Calculated properties

| Crystal | Symmetry | Case | Theory | Result |
|---|---|---|---|---|
| Co2AgAl2 | Cm, No. 8 | - | PBEsol+DMFT | calculated Eg 0.00 eV |
| GaS | C2/m | - | r²SCAN+rVV10 | electron effective mass along the b axis 0.28 mₑ; electron effective mass at 4° from [101] 0.38 mₑ; effective mass mn* for electrons 23° away from the c axis 0.55 mₑ |
| Sb2Se2S | R-3m, No. 166 | - | r²SCAN+rVV10 | bulk modulus divided by modulus of rigidity 1.60; speed of sound (longitudinal) 3.48 km/s; shear wave velocity 2.03 km/s; mean sound speed 2.25 km/s; Debye temperature 226 K; κ_min 0.48 W/(m K) |
| ScZr4In5 | P4/mmm, No. 123 | (101) surface, 9.3 Å film | r²SCAN+D3(BJ) | surface energy γ 1.82 J/m2 |
| ScReGe2 | Pbam | - | r2SCAN meta-GGA | V/N 16.6 Å³/atom |
| La3Rh2Cu2Si4 | Immm, No. 71 | - | r2SCAN meta-GGA | Drude plasma frequency 3.71 eV; r.m.s. Fermi speed 4.12 ×10⁵ m/s; bulk resistivity × electron mean free path 15.8 ×10⁻¹⁶ Ω m²; lowest Drude plasma frequency 3.30 eV; largest principal plasma frequency 4.20 eV; resistivity scaling figure of merit ρλ for the best axis 13.1 ×10⁻¹⁶ Ω m² |
| Tc8N | P-3m1, No. 164 | - | r2SCAN meta-GGA | dNN(Tc–N) 2.04 angstrom; first-neighbor distance r(Tc–Tc) 2.64 angstrom |
| ordered Hg0.75Zn0.25S | P3121, No. 152 | - | strained cells' levels (r²SCAN, without spin-orbit coupling) | deformation potential constant for holes 1.2 eV |